Simulation summary

compound  space group  system  experiment  theory  remark  result
Ti3Se  I-4, tetragonal  -  -  r2SCAN meta-GGA  -  imaginary part of the dielectric constant due to interband transitions at 3 eV 15; imaginary part of the dielectric constant due to interband transitions at 5 eV 7.4
MgHf4InN2  P-6m2  -  -  PET-OMat-S (machine-learned potential)  -  formation energy from the elements -0.97 eV/atom
KBrI6  R-3m, rhombohedral  -  -  DFT-LDA  doubtful: it relaxed to a cell whose proportions differ from the given one's by over 8%  formation energy from the elements -0.81 eV/atom
6H-SiC (000-1)/NiAs interface  -  -  -  r2SCAN meta-GGA  -  interfacial energy per unit area (γ_int) 1.29 J/m²
C30H20Co2N6O8  P-1, triclinic  -  -  r2SCAN+rVV10 shifted to the HSE06 gap  -  n_∞ 1.82; ion-clamped dielectric constant 3.32; 589 nm refractive index 1.88; optical birefringence (λ → ∞) 0.433; birefringence value (Δn) at λ = 589 nm 0.497; Abbe value 17
SnSi2CGe2  Imm2, orthorhombic  -  -  DFT (PBEsol)  -  min. optical phonon freq. at Γ (imag. as negative) 59.35 cm-1
ZnCu2SiTe2S2  Fmm2, orthorhombic  evaluated at temperature T = 300 K  -  r2SCAN meta-GGA  -  a-axis lattice thermal conductivity 4.9 W/m-K; b-direction phonon thermal conductivity k_ph 5.8 W/m-K; lattice thermal conductivity along [001] 4.3 W/m-K
PbRb2O3  Cmc2_1, orthorhombic  -  -  r2SCAN meta-GGA  -  electron occupation of the 2p subshell per oxygen atom 5.0; O 2p-band center vs. VBM (occupied states) -1.03 eV
SnCoSc  Cmcm, orthorhombic  -  -  r2SCAN meta-GGA  -  electron occupation of the 5p subshell per tin atom 3.2; occupied Sn 5p band center relative to the Fermi level -3.10 eV
cubic ZrOS (110) on a tetragonal InGaAs2 (112) [zincblende (110)] substrate  -  -  -  r2SCAN+rVV10  -  ideal work of separation (W_sep) 1.27 J/m²; minimum distance across the interface d_min 2.46 angstrom; dipole potential step across the interface -0.136 eV
SnCdMgO4  Imma, orthorhombic  -  -  r2SCAN meta-GGA  -  minimum tin–oxygen bond distance d_min 2.03 angstrom; minimum magnesium–oxygen bond distance d_min 2.10 angstrom; minimum cadmium–oxygen bond distance d_min 2.15 angstrom
Al3La on top of a-Al2O3  -  -  -  r2SCAN with HSE06 band edges  a learned potential made the glass; doubtful  E_F − E_v at the interface 4.952 eV
Tc2MgO8  P-3m1, trigonal  -  -  r2SCAN+rVV10  -  electron occupation of the 4d subshell per technetium atom 4.2; Tc 4d-band center vs. VBM (occupied states) -4.24 eV; electron occupation of the 2p subshell per oxygen atom 4.7; O 2p-band center vs. VBM (occupied states) -1.87 eV
tephroite (dimanganese silicate)  -  -  ordered moment = 4.33 μB (tephroite, single crystal, for Mn, 20 K, M2 site, antiferromagnetic component, in applied magnetic field, polarized neutron diffraction)  HSE06 hybrid DFT  -  maximum local magnetic moment 4.26 Bohr magnetons; μ_0M_s 0.00 T; energy gain of the FM state over the most stable alternative spin configuration -27 meV per magnetic atom
Rh2MnO6  P4_2/mnm, tetragonal  -  -  r2SCAN+U  metallic, and in good metals electrons carry most of the heat  bulk-to-shear modulus ratio 2.63; speed of sound (longitudinal) 7.55 km/s; transverse acoustic velocity 3.79 km/s; average sound velocity 4.25 km/s; Θ_D 587 K; lower limit of lattice thermal conductivity 1.8 W/m-K
LaCuTe2  P2/m  at 300 K  -  r2SCAN+rVV10  -  median mean free path of heat carriers 39 nm; median group velocity of heat-carrying phonons 1.7 km/s; median lifetime of heat-carrying phonons 21 ps
NiTi2F9  P-3m1, trigonal  -  -  DFT (PBEsol)  doubtful  net magnetization 0.18 μ_B/atom
RuIn3  P42/mnm  -  -  r2SCAN+SOC  The undoped crystal's own electrons and holes change the coefficient by 10 μV/K or more up to 10¹⁹ per cm³ at 600 K and up to 10²⁰ at 900 K, and the second set's often at heavier doping and lower temperature too. Those values hang on the gap, and on giving electrons and holes the same relaxation time. HSE06 gives these bands a gap of 0.56 eV  intrinsic a-axis conductivity normalised by the relaxation time τ at 300 K 0.0015 ×10¹⁸ per Ω m s; intrinsic a-axis conductivity normalised by the relaxation time τ at 600 K 0.19 ×10¹⁸ per Ω m s; intrinsic a-axis conductivity normalised by the relaxation time τ at 900 K 1.2 ×10¹⁸ per Ω m s; c-axis electrical conductivity per relaxation time σ/τ of the undoped material at 300 K 0.0032 ×10¹⁸ per Ω m s; c-axis electrical conductivity per relaxation time σ/τ of the undoped material at 600 K 0.41 ×10¹⁸ per Ω m s; c-axis electrical conductivity per relaxation time σ/τ of the undoped material at 900 K 2.4 ×10¹⁸ per Ω m s
Tm2Cu(SO4)2(TeO3)2  P-1  -  -  r2SCAN meta-GGA  -  root mean square displacement (RMSD) of O along the crystallographic a axis at 298 K 0.102 angstrom; b-axis RMS displacement of O at 298 K 0.102 angstrom; r.m.s. amplitude of thermal vibration of O along the c-axis at T = 298 K 0.101 angstrom
Al5PdRhSr  Imm2, orthorhombic  -  -  r2SCAN meta-GGA  -  minimum rhodium–aluminum bond distance d_min 2.34 angstrom; minimum palladium–aluminum bond distance d_min 2.38 angstrom; minimum strontium–palladium bond distance d_min 3.33 angstrom
Fe2LaSrO6  P2_1/m, monoclinic  -  -  r2SCAN+U  -  size of the La NMR quadrupolar coupling C_Q 36.1 MHz; highest La NQR frequency 7.61 MHz
Ir2La4Se  R-3m, rhombohedral  193Ir Mössbauer parameters  -  r2SCAN+rVV10  -  isomer shift (IS) at the Ir site relative to Ir metal 3.73 mm/s
SO3 (sulfur(VI) oxide)  P2_1/c, monoclinic  -  -  r2SCAN+rVV10  -  minimum sulfur–oxygen bond distance d_min 1.41 angstrom
Cd2Tl3I7  Pbam, orthorhombic  -  -  r2SCAN+rVV10  -  minimum cadmium–iodine bond distance d_min 2.78 angstrom; minimum thallium–iodine bond distance d_min 3.48 angstrom
Hf2Si3(011) slab  Pmmn, orthorhombic  -  -  r2SCAN+rVV10  -  surface energy σ 1.87 J/m²
GaInZnSe3S  P1, triclinic  -  -  r2SCAN and r2SCAN+rVV10  signs depend on the cell's orientation  EO coefficient r43 -0.11 pm/V; EO coefficient r23 0.09 pm/V; EO coefficient r22 -0.08 pm/V; EO coefficient r61 0.03 pm/V; EO coefficient r42 0.01 pm/V; EO coefficient r12 -0.01 pm/V
ZrY4Sb5  I4/mmm, tetragonal  -  -  r2SCAN+rVV10  -  total DOS at the Fermi energy calculated with SOC 0.26 per eV per atom
Ga5InAsSb5  P3m1, trigonal  +2.4% strain applied along the [0001] axis  -  HSE06 hybrid DFT  -  computed minimum vertical band gap 0.422 eV
Y3ScZn4  R-3m  -  -  r2SCAN meta-GGA  -  imaginary part of the dielectric constant due to interband transitions at 3 eV 14; imaginary part of the dielectric constant due to interband transitions at 5 eV 5.5
ZrCuBiS4  Imma, orthorhombic  -  -  r2SCAN meta-GGA  -  formation energy from the elements -0.97 eV/atom
RuPbBaGe2  I4mm, tetragonal  -  -  HSE06 hybrid DFT  -  average DOS within approximately ±0.2 eV of the Fermi level 0.540 states/eV per atom
Hf2Ti19Al39  Pmmm  (010) surface  -  r2SCAN meta-GGA  -  surface energy σ 1.92 J/m²